Computed values

[hybrid DFT (HSE06)] Mg2Ge2AsP3 in C2, monoclinic: unit-cell volume = 362.6 Å³, number of atoms in the cell = 16
[r2SCAN+U] TiCuTeO6 in C2/c, monoclinic: unit-cell volume = 406.8 Å³, number of formula units Z = 4, volume per atom = 11.30 Å³